Calculated properties

| Crystal | Symmetry | Functional | Remark | Result |
|---|---|---|---|---|
| RhSF | P3m1 | r2SCAN and r2SCAN+rVV10 | signs depend on the cell's orientation | electronic contribution to the Pockels coefficient r22 -1.91 pm/V; electronic contribution to the Pockels coefficient r51 -2.36 pm/V; electronic contribution to the Pockels coefficient r13 -0.86 pm/V; electronic contribution to the Pockels coefficient r33 4.76 pm/V |
| Cd3ZnS4 | P-43m | r²SCAN | signs depend on the cell's orientation | electronic contribution to the Pockels coefficient r41 -1.90 pm/V |
| CdZn2Se3 | Cc | r2SCAN and r2SCAN+rVV10 | signs depend on the cell's orientation | electronic contribution to the Pockels coefficient r33 -2.71 pm/V; electronic contribution to the Pockels coefficient r21 -1.98 pm/V; electronic contribution to the Pockels coefficient r11 2.00 pm/V; electronic contribution to the Pockels coefficient r62 -1.99 pm/V; electronic contribution to the Pockels coefficient r23 1.41 pm/V; electronic contribution to the Pockels coefficient r13 1.39 pm/V |
| TiP2S6 | Fdd2 | r²SCAN | signs depend on the cell's orientation | electronic contribution to the Pockels coefficient r23 5.39 pm/V; electronic contribution to the Pockels coefficient r33 -3.55 pm/V; electronic contribution to the Pockels coefficient r42 4.07 pm/V; electronic contribution to the Pockels coefficient r13 1.63 pm/V; electronic contribution to the Pockels coefficient r51 0.98 pm/V |
| SrPdTeO6 | P312 | r²SCAN | signs depend on the cell's orientation | electronic contribution to the Pockels coefficient r22 -1.71 pm/V; electronic contribution to the Pockels coefficient r41 0.00 pm/V |
| Sr2YAlS5 | Cmc21 | r²SCAN | signs depend on the cell's orientation | electronic contribution to the Pockels coefficient r23 -0.57 pm/V; electronic contribution to the Pockels coefficient r42 -0.58 pm/V; electronic contribution to the Pockels coefficient r33 -0.30 pm/V; electronic contribution to the Pockels coefficient r51 0.47 pm/V; electronic contribution to the Pockels coefficient r13 0.44 pm/V |
| AuAl5Te8 | P-42m | r2SCAN and r2SCAN+rVV10 | signs depend on the cell's orientation | electronic contribution to the Pockels coefficient r63 2.60 pm/V; electronic contribution to the Pockels coefficient r41 2.49 pm/V |
| CuAlSnSe4 | I-4 | r2SCAN and r2SCAN+rVV10 | signs depend on the cell's orientation | electronic contribution to the Pockels coefficient r41 -4.60 pm/V; electronic contribution to the Pockels coefficient r63 -4.88 pm/V; electronic contribution to the Pockels coefficient r51 -1.32 pm/V; electronic contribution to the Pockels coefficient r13 -1.40 pm/V |
| Cd2TeSe | I-42d | r2SCAN and r2SCAN+rVV10 | signs depend on the cell's orientation | electronic contribution to the Pockels coefficient r63 4.09 pm/V; electronic contribution to the Pockels coefficient r41 4.06 pm/V |
| Cu2MoSe4 | I-42m | r2SCAN and r2SCAN+rVV10 | signs depend on the cell's orientation | electronic contribution to the Pockels coefficient r41 -4.79 pm/V; electronic contribution to the Pockels coefficient r63 -3.60 pm/V |
| MgCdSeS | P3m1 | r2SCAN and r2SCAN+rVV10 | signs depend on the cell's orientation | electronic contribution to the Pockels coefficient r22 0.97 pm/V; electronic contribution to the Pockels coefficient r33 1.62 pm/V; electronic contribution to the Pockels coefficient r13 -0.20 pm/V; electronic contribution to the Pockels coefficient r51 -0.21 pm/V |
| AgIn5Se8 | P-42m | r2SCAN and r2SCAN+rVV10 | signs depend on the cell's orientation | electronic contribution to the Pockels coefficient r41 3.75 pm/V; electronic contribution to the Pockels coefficient r63 3.72 pm/V |